DFT results

Q: What does r²SCAN give for Sr$_3$Ca$_3$As$_4$P$_2$ [#189]?
A: The theoretical minimum direct band gap is 1.253 eV.

Task: estimate the HSE result for a 2D sheet of WSnS$_2$Se$_2$ [#8] (1-layer).
Answer: DOS within ~0.2 eV of E$_F$ 0.233 states/eV per atom

Q: What does r²SCAN+rVV10 give for Fm-3m TmN(100) on Fd-3m Si(100)?
A: The W$_{sep}$ is 1.39 J m-2, the shortest film–substrate distance is 1.83 Å and the interface dipole is -1.96 eV.

Q: What does r²SCAN give for SrY$_5$ [#38]?
A: The shear modulus is 22.6 GPa, the Young's modulus is 55.6 GPa, the Poisson's ratio ν is 0.23, the ρ is 4.09 g/cm^3, the B is 34.4 GPa and the Ranganathan–Ostoja-Starzewski anisotropy index is 0.05.

Task: estimate the GGA-PBEsol result for the (001) surface of CrIr2 [Cmcm] (8.5 Å film).
Answer: surface formation energy 2.96 J m-2

Task: estimate the r²SCAN result for TiPd$_{15}$Sn$_4$ [#123].
Answer: average imaginary part of the interband relative permittivity (800–2500 nm) 49

Task: estimate the r²SCAN result for Na$_2$CuP [#63].
Answer: ε$_{inf}$ 8.77, ionic dielectric constant 5.60, n 2.96, birefringence 1.110, below-bandgap Fresnel reflectance 0.245 and electronic dipole polarizability 13.4 Å³ per formula unit

Q: What does r²SCAN give for Mn$_3$OF$_5$ [#65]?
A: The heat of formation is -2.72 eV/atom.

Q: What does PET-OMAD-S (machine-learned potential) give for a neutral Te-on-Se antisite (Te$_\text{Se}$) (site 1 of 2) in ordered CdS$_{0.25}$Se$_{0.5}$Te$_{0.25}$ [#28] (32-atom cell, chemical potentials of the pure elements)?
A: The E$_{form}$ is 0.48 eV.

Q: What does r²SCAN give for ordered Ti$_3$In$_{0.5}$Ga$_{0.5}$ [#187]?
A: The heat of formation is -0.26 eV/atom.

Task: estimate the HSE result for L12-ordered Fe$_3$Pt (-3% (111) biaxial strain) (remark: doubtful: the cells may be in different spin or electronic states, so their differences needn't come from the stated change).
Answer: E$_{strain}$ -10.23 meV per atom and average in-plane normal stress (+ tensile, − compressive) -12.67 GPa

Task: estimate the r²SCAN+U result for K2Co(SO4)2·6H2O [P21/c].
Answer: E$_{hull}$ 0.0 meV per atom and ρ 2.23 g/cm^3
When K2Co(SO4)2·6H2O (P21/c) is measured, the density is 2.218 g/cm³.

Task: estimate the r²SCAN result for Ni$_4$ZnAl$_5$ [#123].
Answer: volume-normalized absorption cross section of a small nanosphere in water (400–700 nm) 19 μm²/μm³ and volume-normalized absorption cross section of a small nanosphere in water (700–1350 nm) 4.4 μm²/μm³

Task: estimate the r²SCAN result for YRhGe$_2$ [#71].
Answer: heat of formation -0.90 eV/atom

Task: estimate the HSE06 with spin–orbit coupling result for holes in HfTi$_2$Ni$_2$Pd$_2$As$_4$ [#6].
Answer: S (900 K, doping 1e+18 cm⁻³) -2 μV K⁻¹, S (900 K, doping 1e+19 cm⁻³) -1 μV K⁻¹, S (900 K, doping 1e+20 cm⁻³) 8 μV K⁻¹ and S (900 K, doping 1e+21 cm⁻³) 52 μV K⁻¹

Task: estimate the r²SCAN result for Ce$_2$S$_2$Te [#164] (in the Lu$_2$S$_2$Te lattice).
Answer: magnetic moment per atom 0.40 μ_B/atom

Task: estimate the r²SCAN+rVV10 result for RbHg$_2$VBr$_8$ [#2].
Answer: density of states effective mass for electrons 14 m_0, effective density of states in the conduction band at 300 K 1.3e+21 cm⁻³, energy distance to the next-lowest conduction band with the same spin orientation 0.77 eV, m$_h$ 6.1 m_0, hole density-of-states effective mass 4.3 m_0 and 300 K effective density of valence-band states N$_V$ 2.2e+20 cm⁻³

Q: What does r²SCAN give for EuCu [#194]?
A: The magnetic moment per atom is 3.77 μ_B/atom.

Task: estimate the r²SCAN+rVV10 result for Ta$_3$N$_5$(001) deposited on GaSe(0001) (P6$_3$/mmc).
Answer: W$_{sep}$ 0.370 J m-2, shortest film–substrate distance 3.06 Å and interface dipole 0.912 eV

Q: What does r²SCAN give for Sc$_3$Ni$_2$Cd [#123] (remark: without LO-TO splitting)?
A: The highest optical phonon frequency at Γ is 257 cm⁻¹.

Task: estimate the TASK result for D03 Mg$_3$Pr.
Answer: maximum spin magnetic moment on a single atom 2.144 μB

Q: What does r²SCAN give for Ta$_{10}$Ge$_6$B [#162]?
A: The perceptual lightness L* is 78, the redness (a*) is -1, the CIELAB b* (+ yellow, − blue) is 7 and the CIE 1976 a,b chroma is 7.

Q: What does r²SCAN give for substitutional As on the Si site at the C49-TiSi$_2$(021)/Si(110) interface (1.19×10¹⁴ atoms/cm²) (remark: the contact is strongly strained; an idealized interface; this method failed its lab check)?
A: The relative energy when substituting for Si in the bulk-like region of Si (main interface site = 0) is 1.12 eV, the E(Si site, 5th atomic layer of Si) − E(main interface site) is 1.00 eV, the substitutional impurity energy in the third atomic plane of silicon, referenced to the principal interface site is 0.79 eV, the energy change on moving the impurity from the main interface site to a substitutional site in the first silicon atomic layer is 0.00 eV, the substitutional site energy on the Si site in the fourth atomic layer of C49-TiSi$_2$, relative to the main interface site is 0.21 eV and the −E$_{seg}$ for a dopant on the Si site in bulk C49-TiSi$_2$, with E$_{seg}$ = E(main interface site) − E(bulk) is 0.94 eV.

Q: What does SCAN+rVV10 give for TaReS3Se [P3m1]?
A: The heat of formation is -0.67 eV/atom.